zinc-blende HgSe (F-43m) by LDA => unit cell volume 225.4 Å³, number of formula units Z 4
Al5BeCdAg5Te12 (C2) by HSEsol => cell volume V 1408 Å³, number of formula units Z 2, volume per atom 29.33 Å³
AuSrTeF (P4/nmm) by GGA-PBEsol => cell volume 172.2 Å³, number of formula units Z 2, volume per atom 21.53 Å³
AlSiCN (P3m1) by r²SCAN => unit-cell volume 41.56 Å³, number of formula units Z 1, volume per atom 10.39 Å³
ZrTi2Ru (P4/nmm) by GGA-PBEsol => volume of the unit cell (8 atoms) 133.1 Å³, volume per atom 16.64 Å³
SrLaCu2Sb2 (P-3m1) by GGA-PBEsol => volume of the unit cell 147.4 Å³, number of atoms in the cell 6
GeSi3 (P2/m) by GFN1-xTB (tight binding) => conventional cell volume 180.3 Å³, number of atoms in the cell 8
vacancy-ordered double perovskite cesium hexachloroplatinate by PET-MAD-S 1.6 (machine-learned potential) => volume of the unit cell 1104 Å³, number of atoms in the cell 36